Calculated properties

crystal & space group & case & method & theoretical band gap [eV] \\
\hline
TaNbPd4 & Cmmm & +2% biaxial strain in the (001) plane, other dimensions held & HSE06 & 0.0 \\
FeCo₂PtNi₄ & Pmmm, orthorhombic & - & PBEsol+SOC & 0.0 \\
YbAl₂Ge₂ & - & (0001)-oriented slab, about 14 Å thick, with Cd for the outermost Al & HSE06 & 0.0 \\
BiAu₃O₆ & C2/m, monoclinic & - & r²SCAN & 0.4 \\